First-principles data

When tetragonal Zn<sub>2</sub>AlPN<sub>4</sub> in I-4 is calculated with PBEsol, the cell volume V is 165.6 Å³ and the number of formula units Z is 2.
We ran r2SCAN on rhombohedral AgAu<sub>3</sub>In<sub>4</sub>O<sub>8</sub> in R-3m and found that its volume of the unit cell (hexagonal axes, Z = 3) is 708.0 Å³ and its volume per atom is 14.75 Å³.